We ran DFT-r2SCAN on Fe3Sn (#221) and found that its unit cell volume (4 atoms) is 56.00 Å³.
When Ag2ScGaS4 (#121) is calculated with DFT-HSE06, the cell volume V (16 atoms) is 368.6 Å³.
We ran revPBE+D3 on B2 HfRh and found that its volume of the conventional unit cell (2 atoms) is 33.72 Å³.
When hexagonal Mn5Ge3 (#193) is calculated with DFT-PBEsol, the cell volume V (Z = 2) is 207.7 Å³.
When molybdenum diselenide (#186) is calculated with rVV10, the cell volume (6 atoms) is 126.0 Å³.
When ordered In0.6Ga0.4As0.2Sb0.8 (#160) is calculated with MACE-MPA-0 (machine-learned potential), the cell volume V (hexagonal axes, 30 atoms) is 974.1 Å³.
We ran MACE-MPA-0 (machine-learned potential) on ZrAl3-type Pd3In (I4/mmm) and found that its conventional cell volume is 265.7 Å³ and its number of atoms in the cell is 16.
When Hg2SnGeAs2P2 (#5) is calculated with MACE-MPA-0+D3(BJ) (machine-learned potential), the volume of the unit cell is 401.3 Å³, the number of formula units Z is 2 and the volume per atom is 25.08 Å³.
When AlB2P2Sb (#156) is calculated with PET-OMAD-S (machine-learned potential), the cell volume V (Z = 1) is 99.04 Å³ and the volume per atom is 16.51 Å³.
When Zr4Ni4LiAg (P4/m) is calculated with optPBE-vdW, the unit-cell volume is 169.6 Å³, the number of atoms in the cell is 10 and the volume per atom is 16.96 Å³.
We ran DFT-r2SCAN on irarsite (IrAsS) (#198) and found that its cell volume is 196.2 Å³ and its number of formula units Z is 4.
When RhCo (#221) is calculated with MACE-MPA-0 (machine-learned potential), the unit cell volume (Z = 1) is 25.98 Å³ and the volume per atom is 12.99 Å³.
When K2LiNbO4 (#14) is calculated with DFT-HSE06, the unit cell volume (Z = 4) is 576.0 Å³.
When Th2Ir2Si (#15) is calculated with DFT-r2SCAN, the unit cell volume is 420.2 Å³ and the number of formula units Z is 4.
We ran DFT-PBE on SbGaPAs (#25) and found that its unit cell volume is 109.5 Å³ and its number of formula units Z is 1.
We ran DFT-r2SCAN on Sm2NiSb4 (#115) and found that its unit-cell volume is 180.7 Å³, its number of formula units Z is 1 and its volume per atom is 25.82 Å³.
When germanium ditelluride (#60) is calculated with DFT-r2SCAN, the conventional cell volume (Z = 4) is 372.8 Å³.
When Rb2NaAu3As2 (P21/m) is calculated with r2SCAN+rVV10, the volume of the unit cell (16 atoms) is 427.0 Å³ and the volume per atom is 26.69 Å³.
We ran DFT-PBEsol on half-Heusler NbFeBi (#216) and found that its volume of the unit cell (Z = 4) is 216.7 Å³ and its volume per atom is 18.06 Å³.
We ran r2SCAN+rVV10 on SnSb2Te (#160) and found that its volume of the unit cell (hexagonal axes) is 380.8 Å³, its number of formula units Z is 3 and its volume per atom is 31.73 Å³.
When Ba2F2ClI (#99) is calculated with DFT-r2SCAN, the unit-cell volume (Z = 1) is 164.1 Å³.
We ran DFT-PBEsol on Ti4NiPt3Ge4 (#215) and found that its unit cell volume is 199.6 Å³ and its number of formula units Z is 1.
We ran DFT-PBEsol on VPd5Cu4 (#123) and found that its unit cell volume (Z = 1) is 131.9 Å³.
We ran DFT-PBEsol on wurtzite mercury sulfide (#186) and found that its volume of the unit cell (4 atoms) is 102.2 Å³ and its volume per atom is 25.54 Å³.